Cu2WTe4 (I-42m); r2SCAN and r2SCAN+rVV10 (remark: signs depend on the cell's orientation); Pockels coefficient (r41): -4.28 pm/V; Pockels coefficient (r63): -3.39 pm/V